DFT results

Crystal	Space group	Functional	Result
In2Ga2Se3Te	Cm	DFT (LDA)	unit cell volume 437.1 Å³; number of atoms in the cell 16; volume per atom 27.32 Å³
In2B2N3As	Pmm2	DFT (LDA)	unit cell volume 102.9 Å³; number of formula units Z 1